DFT results

ZrCu2Ge (Fm-3m) / DFT-LDA / density of states within about 0.2 eV of the Fermi energy 0.382 states/eV per atom / average band velocity magnitude at EF 5.337 10⁵ m/s
lithium lutetium niobium oxide LiLu2NbO6 (R3, no. 146) / GGA-PBEsol / isotropic shear modulus μ (Hill approximation) 53.92 GPa / Hill-averaged Young's modulus 129.5 GPa / second-order elastic constant C11 209.2 GPa / second-order elastic constant C12 88.22 GPa / second-order elastic constant C13 23.68 GPa
yttrium vanadium nitride YVN2 (P63/mmc, no. 194), lattice fixed to that of YNbN2 / HSE / wavenumber of the lowest-lying optical phonon at the Brillouin zone centre (negative if imaginary) 81.16 cm^-1
CeV3(BO3)4 (R32, no. 155) / r²SCAN+U / minimum boron–oxygen bond distance d_min 1.37 Å / minimum vanadium–oxygen bond distance d_min 1.98 Å / minimum cerium–oxygen bond distance d_min 2.43 Å
LaRu2GeP (I4mm), +1% biaxial strain in the (001) plane / r²SCAN / perpendicular strain ε⊥ along the (001) normal -1.050 %
rubidium sodium plutonium bromide Rb2NaPuBr6 (P21/c, no. 14) / r²SCAN+rVV10 / magnetic moment at the Pu site 4.80 μB
Ag6ZnGa8 intermetallic (R-3, no. 148) / r²SCAN / unscreened Drude plasma frequency ħω_p 5.47 eV / lowest principal unscreened plasma frequency 4.49 eV / lowest plasmon excitation energy 11.51 eV / −Re(ε)/Im(ε) at a wavelength of 633 nm 0.81 / solar absorptivity of the opaque material 23 % / visible light transmittance of a 10 nm film 15 %
ruthenium silicide RuSi2 (Cmce, no. 64), T = 300 K / r²SCAN / 100 × F_cubic/F_harmonic at classical thermal displacements 12 / percent of heat-carrying phonon scattering due to four-phonon processes 2 / percentage of κ_lat carried by phonon coherences 2
strontium lead nickel oxide Sr2PbNiO5 (Cmc21, no. 36) / r²SCAN+U shifted to the HSE06 gap / computed excess of the optical onset over the energy gap 0.24 eV / E_onset (direct absorption, α = 10/μm) 3.34 eV / α_dir(589 nm) 1.3 per μm / theoretical maximum power conversion efficiency of a 0.5 μm thick solar cell from direct absorption 22.3 %
tantalum niobium nitride Ta2NbN3 (P-6, no. 174), +1.5% (0001) biaxial strain / DFT-LDA / density of states within about 0.2 eV of the Fermi energy 0.119 states/eV per atom
Mg2CrTaN4 (P2/m) / HSE / a 5.198 Å / b lattice parameter 3.047 Å / lattice parameter c 5.309 Å / density 7.042 g/cm^3 / average nearest-neighbour interatomic distance 2.111 Å / conventional unit-cell parameter β 108.8 degrees
SiGeO4 (Cmmm), (010) surface, 12.3 Å film / HSE06@PBE / surface electron affinity χ 4.93 eV
Rb2LuScS4 (P-3m1), at 600 K / r²SCAN+rVV10 / lattice thermal conductivity (κl) along [100] 2.5 W/(m·K) / κ_lat (b axis) 2.5 W/(m·K) / lattice thermal conductivity along the c axis 1.1 W/(m·K)
AuAsTe (Ima2) / r²SCAN+rVV10 / interband ε2 at 3 eV 16 / interband ε2 at 5 eV 7.1
AcNiPuO6 (P312) / HSE / largest absolute integrated magnetization in any Ni atomic sphere 1.70 μB / largest absolute integrated magnetization in any Pu atomic sphere 1.34 μB / largest absolute integrated magnetization in any O atomic sphere 0.14 μB
BaZrBi2 intermetallic (R-3m, no. 166) / r²SCAN+rVV10 / average Bader charge of Ba 1.21 e / average Bader charge of Zr 1.52 e / average Bader charge of Bi -1.37 e